Task: estimate the DFT (r2SCAN) result for Sb2SiS6 [C2/c].
Answer: unit cell volume 967.7 Å³, number of atoms in the cell 36 and volume per atom 26.88 Å³

Task: estimate the WC result for B3P2Sb [Imm2].
Answer: unit cell volume 160.3 Å³ and number of atoms in the cell 12

Task: estimate the WC result for pyrite-type HInO2.
Answer: unit cell volume (16 atoms) 151.2 Å³

Q: What does r²SCAN+rVV10 give for Mo3CsSe3 [P63/m]?
A: The unit cell volume is 355.2 Å³, the number of formula units Z is 2 and the volume per atom is 25.37 Å³.

Q: What does r²SCAN+U give for AmFe4Gd3O12 [Pm]?
A: The unit cell volume (20 atoms) is 232.4 Å³ and the volume per atom is 11.62 Å³.

Task: estimate the DFT (r2SCAN) result for Bi3PbBa4O12 [P4/m].
Answer: unit cell volume 327.2 Å³ and number of atoms in the cell 20

Q: What does r²SCAN+D3(BJ) give for KInSe2 [P-3m1]?
A: The unit cell volume is 107.3 Å³, the number of formula units Z is 1 and the volume per atom is 26.83 Å³.

Q: What does DFT (PBEsol) give for zinc-blende cadmium monoxide?
A: The unit cell volume (Z = 4) is 130.6 Å³.

Q: What does DFT (r2SCAN) give for Pa2CaF11 [Ibam]?
A: The unit cell volume is 967.7 Å³ and the number of formula units Z is 4.

Task: estimate the hybrid DFT (HSE06) result for LiK2P [Cmcm].
Answer: unit cell volume (16 atoms) 457.0 Å³ and volume per atom 28.57 Å³

Task: estimate the DFT (PBEsol) result for Zn3CdO4 [R3m].
Answer: unit cell volume (hexagonal axes) 305.3 Å³ and number of atoms in the cell 24

Task: estimate the SevenNet-l3i5 (machine-learned potential) result for Cr2TaN [Cmmm] (remark: doubtful: it relaxed to a cell whose proportions differ from the given one's by over 8%).
Answer: unit cell volume 93.29 Å³, number of atoms in the cell 8 and volume per atom 11.66 Å³

Task: estimate the vdW-DF2 result for IrScLa [P4/nmm].
Answer: unit cell volume 153.0 Å³ and number of atoms in the cell 6

Q: What does vdW-DF-cx give for olivine-type Mg2GeSe4?
A: The unit cell volume (28 atoms) is 669.5 Å³.

Task: estimate the DFT (PBEsol) result for Ca4TeSI2 [P2/m].
Answer: unit cell volume 229.9 Å³ and number of formula units Z 1

Task: estimate the rVV10 result for Sn2PtSe6 [P-3m1].
Answer: unit cell volume (9 atoms) 225.8 Å³

Q: What does PET-OMat-S (machine-learned potential) give for Nb2WTaSi4P4 [I4mm]?
A: The unit cell volume (24 atoms) is 360.2 Å³.

Task: estimate the GFN1-xTB (tight binding) result for hexagonal-diamond Ge [P63/mmc].
Answer: unit cell volume (4 atoms) 97.38 Å³ and volume per atom 24.35 Å³

Task: estimate the DFT (PBEsol) result for NiPt2CoGe4 [Pm].
Answer: unit cell volume 116.1 Å³ and number of atoms in the cell 8

Q: What does DFT (PBEsol) give for NaMgVO4 [Cmcm]?
A: The unit cell volume is 333.3 Å³, the number of atoms in the cell is 28 and the volume per atom is 11.90 Å³.

Q: What does DFT (PBEsol) give for MoWMg2N4 [P-6m2]?
A: The unit cell volume is 76.70 Å³ and the number of atoms in the cell is 8.

Q: What does DFT (r2SCAN) give for BaSiTe3 [P-1]?
A: The unit cell volume (Z = 2) is 375.9 Å³.

Task: estimate the DFT (PBEsol) result for KGaGeSe4 [I-4].
Answer: unit cell volume 408.8 Å³ and number of formula units Z 2

Q: What does DFT (PBEsol) give for Ni2PtFe [Imma]?
A: The unit cell volume (Z = 4) is 192.4 Å³ and the volume per atom is 12.03 Å³.

Q: What does PET-OMat-S (machine-learned potential) give for PdAu3 [Fmmm]?
A: The unit cell volume (16 atoms) is 275.2 Å³.

Task: estimate the DFT (PBE) result for copper iron diselenide [P-42m].
Answer: unit cell volume (Z = 2) 166.2 Å³

Task: estimate the MACE-MPA-0 (machine-learned potential) result for AlInN2 [P3m1].
Answer: unit cell volume 211.4 Å³ and number of formula units Z 4

Q: What does r²SCAN+U give for HBO2 [R-3m]?
A: The unit cell volume (hexagonal axes) is 66.24 Å³ and the number of atoms in the cell is 12.

Task: estimate the PET-OMAD-S (machine-learned potential) result for AlGaIn2Sb4 [Cm].
Answer: unit cell volume 506.7 Å³ and number of formula units Z 2

Q: What does DFT (PBEsol) give for MgSn2As2 [Cmc21]?
A: The unit cell volume is 484.0 Å³ and the number of formula units Z is 4.

Task: estimate the r²SCAN+rVV10 result for RbSbO2 [C2/c].
Answer: unit cell volume 322.7 Å³, number of formula units Z 4 and volume per atom 20.17 Å³

Task: estimate the DFT (PBE) result for NaCl-type caesium chloride.
Answer: unit cell volume (8 atoms) 353.2 Å³ and volume per atom 44.15 Å³